Simulation summary

monoclinic In1 Sb2 Se1 (space group C2/m), holes; HSE06 + SOC; S (900 K, doping 1e+18 cm⁻³): 35 uV/K; S (900 K, doping 1e+19 cm⁻³): 81 uV/K; S (900 K, doping 1e+20 cm⁻³): 171 uV/K; S (900 K, doping 1e+21 cm⁻³): 47 uV/K
hexagonal Au1 Ge1 Tb1 (space group P6₃mc), holes; HSE06 hybrid DFT; S (900 K, doping 1e+18 cm⁻³): -19 uV/K; S (900 K, doping 1e+19 cm⁻³): -18 uV/K; S (900 K, doping 1e+20 cm⁻³): -5 uV/K
BaCrO4 (space group Pnma), holes; r²SCAN + SOC (remark: The holes are so heavy that they may hop rather than move in bands, which the calculation assumes); S (900 K, doping 1e+18 cm⁻³): 873 uV/K; S (900 K, doping 1e+19 cm⁻³): 675 uV/K; S (900 K, doping 1e+20 cm⁻³): 477 uV/K; S (900 K, doping 1e+21 cm⁻³): 281 uV/K
tetragonal Ga2 S1 Si1 (space group I-42d), electrons in the conduction band; HSE06 + SOC; S (900 K, doping 1e+18 cm⁻³): -702 uV/K; S (900 K, doping 1e+19 cm⁻³): -504 uV/K; S (900 K, doping 1e+20 cm⁻³): -310 uV/K; S (900 K, doping 1e+21 cm⁻³): -142 uV/K
monoclinic Ba1 S4 Sr1 Ti1 (space group P2₁/m), holes; HSE06 + SOC; S (900 K, doping 1e+18 cm⁻³): 733 uV/K; S (900 K, doping 1e+19 cm⁻³): 535 uV/K; S (900 K, doping 1e+20 cm⁻³): 336 uV/K; S (900 K, doping 1e+21 cm⁻³): 140 uV/K
BaTiTeO6 (space group P312), electrons; r²SCAN + SOC; S (900 K, doping 1e+18 cm⁻³): -665 uV/K; S (900 K, doping 1e+19 cm⁻³): -467 uV/K; S (900 K, doping 1e+20 cm⁻³): -272 uV/K; S (900 K, doping 1e+21 cm⁻³): -98 uV/K
monoclinic Mg5 O6 Zn1 (space group C2/m), electrons in the conduction band; HSE06 + SOC; S (900 K, doping 1e+18 cm⁻³): -500 uV/K; S (900 K, doping 1e+19 cm⁻³): -305 uV/K; S (900 K, doping 1e+20 cm⁻³): -130 uV/K
B20 RhSi (space group P2₁3), electrons in the conduction band; r²SCAN + SOC (remark: The undoped crystal's own electrons and holes change the coefficient by 10 μV/K or more up to 10²⁰ per cm³ at 300 K, up to 10²¹ at 600 K and up to 10²¹ at 900 K, and the second set's often at heavier doping and lower temperature too. Those values, of which some even have their sign reversed, hang on the overlap, and on giving electrons and holes the same relaxation time. HSE06 gives these bands no gap); S (900 K, doping 1e+18 cm⁻³): 22 uV/K; S (900 K, doping 1e+19 cm⁻³): 21 uV/K; S (900 K, doping 1e+20 cm⁻³): 16 uV/K; S (900 K, doping 1e+21 cm⁻³): -37 uV/K
orthorhombic S2 Se1 Y2 (space group Immm), electrons in the conduction band; r²SCAN + SOC; S (900 K, doping 1e+18 cm⁻³): -606 uV/K; S (900 K, doping 1e+19 cm⁻³): -409 uV/K; S (900 K, doping 1e+20 cm⁻³): -227 uV/K; S (900 K, doping 1e+21 cm⁻³): -111 uV/K
monoclinic Ga2 S2 Se2 Zn1 (space group C2), holes; r²SCAN + SOC; S (900 K, doping 1e+18 cm⁻³): 734 uV/K; S (900 K, doping 1e+19 cm⁻³): 536 uV/K; S (900 K, doping 1e+20 cm⁻³): 343 uV/K; S (900 K, doping 1e+21 cm⁻³): 173 uV/K
stannite-type Cu₂ZnGeS₄, holes; r²SCAN + SOC (remark: The undoped crystal's own electrons and holes change the coefficient by 10 μV/K or more up to 10¹⁹ per cm³ at 900 K, and the second set's often at heavier doping and lower temperature too. Those values hang on the gap, and on giving electrons and holes the same relaxation time. r2SCAN usually makes a gap too narrow. HSE06 gives these bands a gap of 1.64 eV); S (900 K, doping 1e+18 cm⁻³): 141 uV/K; S (900 K, doping 1e+19 cm⁻³): 525 uV/K; S (900 K, doping 1e+20 cm⁻³): 348 uV/K; S (900 K, doping 1e+21 cm⁻³): 177 uV/K
orthorhombic Sn1 Te1 (space group Pnma), holes; r²SCAN + SOC (remark: The undoped crystal's own electrons and holes change the coefficient by 10 μV/K or more up to 10¹⁸ per cm³ at 300 K, up to 10¹⁹ at 600 K and up to 10²⁰ at 900 K, and the second set's often at heavier doping and lower temperature too. Those values, of which some even have their sign reversed, hang on the gap, and on giving electrons and holes the same relaxation time. r2SCAN usually makes a gap too narrow. HSE06 gives these bands a gap of 0.37 eV); S (900 K, doping 1e+18 cm⁻³): -75 uV/K; S (900 K, doping 1e+20 cm⁻³): 159 uV/K; S (900 K, doping 1e+21 cm⁻³): 72 uV/K